{"formula": "tetragonal Te3Tl5", "sg": "I4/mcm", "xc": "r²SCAN+rVV10", "ε1 at 633 nm": 21, "imaginary part of the dielectric function at 633 nm": 15}